Calculated properties

| Compound | Space group | Method | Result |
|---|---|---|---|
| tetragonal Co3B | I-4, No. 82 | r2SCAN meta-GGA | ρλ product along the least favorable axis 16.9 ×10⁻¹⁶ Ω m²; current spin polarisation P 82 % |
| orthorhombic ScTi2NiCu2Al3 | Amm2, No. 38 | r2SCAN meta-GGA | ρλ product along the least favorable axis 26.8 ×10⁻¹⁶ Ω m² |
| monoclinic CeVOSe2 | C2/m, No. 12 | r2SCAN meta-GGA | ρλ product along the least favorable axis 125 ×10⁻¹⁶ Ω m²; current spin polarisation P 70 % |
| hexagonal La3RuAl3Si2 | P-62m, No. 189 | r2SCAN meta-GGA | ρλ product along the least favorable axis 31.8 ×10⁻¹⁶ Ω m² |
| monoclinic Ag5Au4In | C2/m, No. 12 | r2SCAN meta-GGA | ρλ product along the least favorable axis 13.2 ×10⁻¹⁶ Ω m² |
| Pd2ZnIn2 | P-3m1 | r2SCAN meta-GGA | ρλ product along the least favorable axis 14.0 ×10⁻¹⁶ Ω m² |
| orthorhombic Zr3SiN | Cmcm, No. 63 | r2SCAN meta-GGA | ρλ product along the least favorable axis 36.7 ×10⁻¹⁶ Ω m² |
| orthorhombic MnIr6Al5 | Cmmm, No. 65 | r2SCAN meta-GGA | ρλ product along the least favorable axis 27.5 ×10⁻¹⁶ Ω m²; current spin polarisation P -4 % |
| tetragonal EuPtAl2Ge | I4mm, No. 107 | r2SCAN meta-GGA | ρλ product along the least favorable axis 19.2 ×10⁻¹⁶ Ω m² |
| orthorhombic Sc4RhPd2 | Cmmm, No. 65 | r2SCAN meta-GGA | ρλ product along the least favorable axis 26.4 ×10⁻¹⁶ Ω m² |
| monoclinic V2W3Mo2 | C2/m, No. 12 | r2SCAN meta-GGA | ρλ product along the least favorable axis 10.4 ×10⁻¹⁶ Ω m² |
| Hf3FeIr2 | Cmmm | r2SCAN meta-GGA | ρλ product along the least favorable axis 13.7 ×10⁻¹⁶ Ω m²; current spin polarisation P 32 % |
| tetragonal Ag4Si | P-421c, No. 114 | r2SCAN meta-GGA | ρλ product along the least favorable axis 110 ×10⁻¹⁶ Ω m² |
| hexagonal Y3NiSn5 | P-62m, No. 189 | r2SCAN meta-GGA | ρλ product along the least favorable axis 25.1 ×10⁻¹⁶ Ω m² |
| Nb6C2N | P-3m1 | r2SCAN meta-GGA | ρλ product along the least favorable axis 41.6 ×10⁻¹⁶ Ω m² |
| orthorhombic Fe2CoNi5 | Pbam, No. 55 | r2SCAN meta-GGA | ρλ product along the least favorable axis 11.8 ×10⁻¹⁶ Ω m²; current spin polarisation P 79 % |
| orthorhombic YMg4Ag | Pmma, No. 51 | r2SCAN meta-GGA | ρλ product along the least favorable axis 22.6 ×10⁻¹⁶ Ω m² |
| orthorhombic Sr3Au5 | Cmcm, No. 63 | r2SCAN meta-GGA | ρλ product along the least favorable axis 44.1 ×10⁻¹⁶ Ω m² |
| tetragonal Ca2In8Ga | P4/mmm, No. 123 | r2SCAN meta-GGA | ρλ product along the least favorable axis 16.5 ×10⁻¹⁶ Ω m² |
| tetragonal MgMnAu2 | P4/mmm, No. 123 | r2SCAN meta-GGA | ρλ product along the least favorable axis 12.5 ×10⁻¹⁶ Ω m² |
| tetragonal Ca2AgAu4Si3 | P-4m2, No. 115 | r2SCAN meta-GGA | ρλ product along the least favorable axis 18.6 ×10⁻¹⁶ Ω m² |
| orthorhombic PdTe4 | Pmna, No. 53 | r2SCAN+rVV10 | ρλ product along the least favorable axis 49.5 ×10⁻¹⁶ Ω m² |
| tetragonal Rh5AuGa4 | P4/mmm, No. 123 | r2SCAN meta-GGA | ρλ product along the least favorable axis 28.8 ×10⁻¹⁶ Ω m² |
| Sc5Ga2Te | I4/mcm | r2SCAN meta-GGA | ρλ product along the least favorable axis 32.0 ×10⁻¹⁶ Ω m²; current spin polarisation P 31 % |
| La5AsTe4 | I4/mmm | r2SCAN+rVV10 | ρλ product along the least favorable axis 30.7 ×10⁻¹⁶ Ω m² |
| orthorhombic Mg6ZnBi | Amm2, No. 38 | r2SCAN meta-GGA | ρλ product along the least favorable axis 16.9 ×10⁻¹⁶ Ω m² |
| L10 FeNi | - | r2SCAN meta-GGA | ρλ product along the least favorable axis 7.44 ×10⁻¹⁶ Ω m²; current spin polarisation P 38 % |
| monoclinic Sc2AgAl2 | C2/m, No. 12 | r2SCAN meta-GGA | ρλ product along the least favorable axis 26.3 ×10⁻¹⁶ Ω m² |
| tetragonal Mg4PtAg3 | P4/mmm, No. 123 | r2SCAN meta-GGA | ρλ product along the least favorable axis 10.7 ×10⁻¹⁶ Ω m² |
| tetragonal CaAg2BiSb | P4/nmm, No. 129 | r2SCAN+rVV10 | ρλ product along the least favorable axis 292 ×10⁻¹⁶ Ω m² |
| La2RuIrB2N2 | P-4m2 | r2SCAN meta-GGA | ρλ product along the least favorable axis 62.1 ×10⁻¹⁶ Ω m² |
| hexagonal KNa11 | P6/mmm, No. 191 | r2SCAN meta-GGA | ρλ product along the least favorable axis 19.7 ×10⁻¹⁶ Ω m² |